A neutral O vacancy in Ba2CoWO6 (space group Fm-3m) (O-rich) was studied in r2SCAN+U, where its formation energy equals 5.9 eV.

A neutral Ti vacancy ($\mathrm{V_{Ti}}$) in hexagonal AlNbTiN (space group P-6m2, No. 187) (32-atom cell, chemical potentials of the pure elements) was studied in PBEsol, where its formation energy equals 3.3 eV.

A neutral N vacancy ($\mathrm{V_{N}}$) in tetragonal Th$_{16}$Ni$_{15}$LiN$_{32}$ (space group I4/m, No. 87) (N-rich) was studied in r²SCAN, where its formation energy equals 0.7 eV.

A neutral N vacancy ($\mathrm{V_{N}}$) in anti-bixbyite Mg$_{3}$N$_{2}$ (under N-rich growth conditions, 8a site at x = 0, y = 0, z = 0) was studied in r²SCAN, where its formation energy equals 3.9 eV.

Within HSE06, a neutral Sr vacancy ($\mathrm{Vac_{Sr}}$) (site 1 of 2) in trigonal V$_{2}$HfSr$_{3}$O$_{9}$ (space group P-3m1, No. 164) (30-atom cell, chemical potentials of the pure elements) (remark: doubtful: it includes the strain energy of another functional's geometry) is found to have a formation energy of 7.2 eV.

Within HSE06, a neutral Y-on-Rh antisite (site 1 of 3) in Y6RuRh5 (space group Cmmm) (36-atom cell, from the pure elements) (remark: doubtful: it includes the strain energy of another functional's geometry) is found to have a formation energy of 3.6 eV.

The neutral H self-interstitial ($\mathrm{H_{i}}$) in cubic RhSrKH$_{6}$ (space group F-43m, No. 216) (36-atom cell, chemical potentials of the pure elements) was studied in MS2 (remark: doubtful: it includes the strain energy of another functional's geometry), where its formation energy equals 1.5 eV.

A neutral Ge vacancy ($\mathrm{V_{Ge}}$) (site 3 of 10) in rhombohedral Ge$_{5}$Si$_{2}$ (space group R3m, No. 160) (42-atom supercell, Si-rich conditions) was studied in PET-OMat-S (machine-learned potential) (remark: doubtful: a label or description may not fit the structure that was computed), where its formation energy equals 2.3 eV.

Within HSE06, neutral Fe on the Mo site ($\mathrm{Fe_{Mo}}$) in trigonal Mo$_{2}$FeKO$_{8}$ (space group P-3, No. 147) (36-atom cell, chemical potentials of the pure elements) (remark: doubtful: two programs disagree under PBEsol) is found to have a formation energy of 6.6 eV.

A neutral Se vacancy ($\mathrm{V_{Se}}$) (site 3 of 8) in triclinic PtSn$_{2}$TiSe$_{8}$ (space group P1, No. 1) (24-atom cell, chemical potentials of the pure elements) was studied in rev-vdW-DF2 (remark: doubtful: it includes the strain energy of another functional's geometry), where its formation energy equals 1.0 eV.

Within r²SCAN, neutral He in an interstitial position ($\mathrm{He_{i}}$) in tetragonal Al$_{5}$Ti$_{4}$ (space group I4/mmm, No. 139) (27-atom supercell, Al-rich conditions) is found to have a formation energy of 2.4 eV.

Within PET-OMat-S (machine-learned potential), a neutral In vacancy ($\mathrm{V_{In}}$) (site 3 of 4) in rhombohedral Ga$_{3}$In$_{4}$P$_{2}$As$_{5}$ (space group R3m, No. 160) (42-atom cell, chemical potentials of the pure elements) is found to have a formation energy of 2.5 eV.

Neutral Cu in an interstitial position ($\mathrm{Cu_{i}}$) in trigonal TiZr$_{2}$S$_{6}$ (space group P-3m1, No. 164) (36-atom cell, chemical potentials of the pure elements) was studied in HSE06+D3(BJ) (remark: doubtful: it includes the strain energy of another functional's geometry), where its formation energy equals 0.0 eV.

Within MACE-MPA-0 (machine-learned potential), a neutral N vacancy (site 4 of 5) in In4Ga2N5As (space group P1) (24-atom cell, from the pure elements) is found to have a formation energy of 0.5 eV.

Within r2SCAN+SOC, a neutral Pd vacancy ($\mathrm{V_{Pd}}$) (site 1 of 4) in tetragonal Pd$_{9}$Ti$_{2}$Mg (space group P4/mmm, No. 123) (48-atom cell, chemical potentials of the pure elements) (remark: doubtful: it includes the strain energy of another functional's geometry) is found to have a formation energy of 1.6 eV.

A neutral Ge vacancy ($\mathrm{V_{Ge}}$) (site 3 of 7) in orthorhombic SnGe$_{13}$ (space group Imm2, No. 44) (28-atom supercell, Sn-rich conditions) was studied in MACE-MPA-0 (machine-learned potential) (remark: doubtful: a label or description may not fit the structure that was computed), where its formation energy equals 1.1 eV.

Within r2SCAN+rVV10, a neutral Ag vacancy in AgCrSe2 (space group R3m) (Ag-rich) is found to have a formation energy of 0.2 eV.

A neutral N vacancy ($\mathrm{V_{N}}$) in rhombohedral Ti$_{8}$N$_{5}$ (space group R-3m, No. 166) (N-rich) was studied in r²SCAN, where its formation energy equals 4.2 eV.

Within MACE-MPA-0 (machine-learned potential), a neutral Ca vacancy ($\mathrm{V_{Ca}}$) in monoclinic CaGe$_{3}$S$_{4}$ (space group Pm, No. 6) (32-atom cell, chemical potentials of the pure elements) (remark: doubtful: it includes the strain energy of another functional's geometry) is found to have a formation energy of 4.1 eV.

Within r2SCAN+D3(BJ), a neutral Sn vacancy in AuCu4Sn (space group F-43m) (24-atom cell, from the pure elements) (remark: doubtful) is found to have a formation energy of 1.5 eV.

Within r²SCAN, a neutral Fe vacancy ($\mathrm{V_{Fe}}$) in B20 FeGe (space group P2$_{1}$3, No. 198) (Fe-rich) is found to have a formation energy of 0.4 eV.

Within r²SCAN, a neutral Co-on-Ni antisite in Rb2CoNi2S4 (space group Fmmm) (36-atom cell, from the pure elements) is found to have a formation energy of 0.2 eV.

Neutral H in an interstitial position ($\mathrm{H_{i}}$) in trigonal PtTaSSe$_{3}$ (space group P3m1, No. 156) (24-atom cell, chemical potentials of the pure elements) was studied in AM05 (remark: doubtful: it includes the strain energy of another functional's geometry), where its formation energy equals 0.2 eV.

A neutral vanadium vacancy ($\mathrm{Vac_{V}}$) in monoclinic VGd$_{2}$O$_{2}$Se$_{2}$ (space group C2/m, No. 12) (V-rich) was studied in r²SCAN, where its formation energy equals 1.7 eV.

The neutral Pb self-interstitial ($\mathrm{Pb_{i}}$) in monoclinic Pb$_{4}$S$_{2}$SeTe (space group C2, No. 5) (32-atom cell, chemical potentials of the pure elements) was studied in HSE06 (remark: doubtful: it includes the strain energy of another functional's geometry), where its formation energy equals 2.0 eV.

A neutral Ta vacancy ($\mathrm{V_{Ta}}$) in tetragonal Ta$_{5}$Ge$_{3}$ (space group I4/mcm, No. 140) (Ta-rich growth, Wyckoff site 4b at x = 0, y = 0.5, z = 0.25) was studied in r²SCAN, where its formation energy equals 2.1 eV.

A neutral Te vacancy ($\mathrm{V_{Te}}$) (site 2 of 3) in monoclinic Zn$_{2}$Pb$_{3}$S$_{2}$Te$_{3}$ (space group Cm, No. 8) (30-atom cell, chemical potentials of the pure elements) was studied in PBEsol, where its formation energy equals 1.1 eV.

Within r²SCAN, a neutral Pt vacancy ($\mathrm{V_{Pt}}$) in orthorhombic AgPt$_{2}$Ca$_{2}$ (space group Immm, No. 71) (Pt-rich) is found to have a formation energy of 2.1 eV.

A neutral Ga vacancy ($\mathrm{V_{Ga}}$) (site 2 of 3) in trigonal Ga$_{3}$InAs$_{4}$ (space group P3m1, No. 156) (32-atom cell, chemical potentials of the pure elements) was studied in HSE06 (remark: doubtful: it includes the strain energy of another functional's geometry), where its formation energy equals 4.2 eV.

A neutral Ni vacancy ($\mathrm{V_{Ni}}$) (site 1 of 5) in tetragonal GaNi$_{14}$Cr (space group P4/mmm, No. 123) (32-atom cell, chemical potentials of the pure elements) was studied in r2SCAN+rVV10, where its formation energy equals 1.6 eV.

Within r²SCAN, a neutral Ga vacancy ($\mathrm{V_{Ga}}$) in monoclinic Ga$_{2}$O$_{3}$ (Wyckoff 4i, x = 0.09, y = 0, z = 0.29, gallium-rich growth) is found to have a formation energy of 9.6 eV.

A neutral Hf vacancy ($\mathrm{V_{Hf}}$) (next to 2 S, 2 Se and 2 Te) in monoclinic Hf$_{4}$SSe$_{6}$Te (space group Cm, No. 8) (36-atom cell, chemical potentials of the pure elements) was studied in r2SCAN+D3(BJ)-ATM (remark: doubtful: it includes the strain energy of another functional's geometry), where its formation energy equals 6.6 eV.